Simulation summary

Within r2SCAN, Sc6SiGe2Se3 (C2/m) is found to have a conventional cell volume of 499.4 Å³ and a number of atoms in the cell of 24.